Simulation summary

## Ni₄Si₇B (space group P4̄3m, cubic)
a learned potential, on a structure that the potential relaxed and DFT didn't results
volume of the MLFF-optimized structure without DFT optimization: 12.35 Å^3/atom
energy of formation ΔE_f from a machine-learned interatomic potential at the geometry optimized with that potential rather than DFT: -0.191 eV/atom
ΔE_MLIP vs. competing phases (MLIP-relaxed, not DFT-relaxed): 132 meV/atom

## Ta8C8Te (space group P-42m)
a learned potential, on a structure that the potential relaxed and DFT didn't results
volume of the MLFF-optimized structure without DFT optimization: 13.34 Å^3/atom
energy of formation ΔE_f from a machine-learned interatomic potential at the geometry optimized with that potential rather than DFT: -0.506 eV/atom
ΔE_MLIP vs. competing phases (MLIP-relaxed, not DFT-relaxed): 191 meV/atom